DFT results

trigonal Zn2CdO3 [P3m1, trigonal]; r2SCAN; unit cell volume (12 atoms): 158.0 Å³
rhombohedral calcium titanate [R-3, rhombohedral]; r2SCAN; unit cell volume (hexagonal axes, Z = 6): 365.5 Å³
AlB2-type yttrium diboride; MACE-MPA-0 (machine-learned potential); unit cell volume (3 atoms): 35.85 Å³; volume per atom: 11.95 Å³
chalcopyrite cadmium germanium phosphide; r2SCAN; unit cell volume (Z = 4): 359.2 Å³; volume per atom: 22.45 Å³
Nb6C [C2/m]; r2SCAN; unit cell volume: 2521 Å³; number of formula units Z: 22
La8AgAuAl2 [I4/mmm]; vdW-DF-C09; unit cell volume: 682.2 Å³; number of formula units Z: 2
cubic GaTi7N2 [Fm-3m, cubic]; PBEsol; unit cell volume (Z = 4): 550.0 Å³
triclinic Nb3Bi3Sr2O14 [P-1, triclinic]; r2SCAN; unit cell volume: 685.5 Å³; number of atoms in the cell: 44